compound & space group & case & method & remark & calculated electronic band gap [eV] \\
\hline
MgCu2Zn2O5 & R3m & - & HSE06 & doubtful: a missing or small moment may come from starting with too little spin, or none & 0.00 \\
hexagonal CuS & - & r2SCAN-optimized structure & PBEsol-1/2 & - & 0.00 \\
(NH4)2C4N12 & C2/m, no. 12 & - & HSE06 & - & 3.21 \\
lead tin magnesium selenide Pb2SnMg2Se5 & I4mm, no. 107 & - & r2SCAN & - & 0.81 \\
K2PtAs2Se6 & P-3, no. 147 & - & DD-r²SCANH with spin-orbit coupling & - & 1.42 \\
scheelite-type KOsO4 & - & - & r2SCAN & - & 0.51 \\
rubidium barium magnesium antimonide Rb2BaMgSb2 & P-4m2, no. 115 & - & HSE06 & - & 1.16 \\
nickel platinum sulfide NiPtS2 & Pmna, no. 53 & - & r²SCAN+rVV10 & - & 0.18 \\